{"formula": "α-quartz SiO2", "sg": "P3221", "case": "B on Si's site next to Hf on Si's site", "xc": "HSE06", "binding energy (positive if they attract) (B_Si(0) + Hf_Si(0) → B_Si–Hf_Si(0)) [eV]": 0.44, "binding energy (positive if they attract) (B_Si(-1) + Hf_Si(0) → B_Si–Hf_Si(-1)) [eV]": 0.27}
{"formula": "Ba2Au4GaSi3", "sg": "P-4m2", "xc": "r2SCAN", "states at the Fermi level per eV per atom of its element (Ba 5d)": 0.49, "states at the Fermi level per eV per atom of its element (Au 5d)": 0.13, "states at the Fermi level per eV per atom of its element (Ga 4s)": 0.11, "states at the Fermi level per eV per atom of its element (Ga 4p)": 0.49, "states at the Fermi level per eV per atom of its element (Si 3p)": 0.53}
{"formula": "melt-quenched amorphous 44.3Al2O3-47.3ZrO2-8.4La2O3 (mol%)", "xc": "r2SCAN with HSE06's shift", "remark": "a learned potential made the glass", "theoretical Tauc gap [eV]": 5.46, "refractive index at 633 nm": 1.912}
{"formula": "In3AlF6", "sg": "Fm-3m", "xc": "r2SCAN shifted to the HSE06 gap", "onset of direct absorption at 10 per μm [eV]": 3.48, "direct absorption at 589 nm [per μm]": 0.00, "efficiency of an ideal solar cell 0.5 μm thick by direct absorption [%]": 1.9}
{"formula": "Cs2CoS2", "sg": "Ibam", "case": "at 300 K", "xc": "r2SCAN+rVV10", "lattice thermal conductivity (a) [W/(m K)]": 0.97, "lattice thermal conductivity (b) [W/(m K)]": 0.52, "lattice thermal conductivity (c) [W/(m K)]": 2.0}
{"formula": "Mg2ZnSbAs", "sg": "P3m1", "case": "temperature: 300, bands: hse06, carriers: electrons, doping: 19", "xc": "r2SCAN's bands fitted to HSE06's (with spin-orbit coupling)", "band gap of the bands used, in HSE06 with spin-orbit coupling [eV]": 0.16}
{"formula": "SrLaAuSTe2", "sg": "Cmcm", "xc": "PBEsol+D3", "theoretical smallest direct gap [eV]": 0.776}
{"formula": "Ba3Ir4Ge16", "sg": "I4/mmm", "xc": "r2SCAN", "permittivity at 633 nm (ε1)": 3.5, "permittivity at 633 nm (ε2)": 18}